DFT results

Q: What does DFT (r2SCAN) give for C15 Laves phase CeIr2 (111)?
A: The adsorption energy of H2O by r2SCAN is -0.88 eV, the adsorption energy of NH3 by r2SCAN is -0.84 eV and the adsorption energy of H2O less that of NH3 by r2SCAN is -0.039 eV.